Computed values

Q: What does r2SCAN+rVV10 give for FeTlAs (P4/nmm)?
A: The net magnetic moment is 0.00 μB per atom.

Q: What does r2SCAN+U give for Mn₃(AsO₄)₂ (R-3m)?
A: The net magnetic moment is 0.00 μB per atom.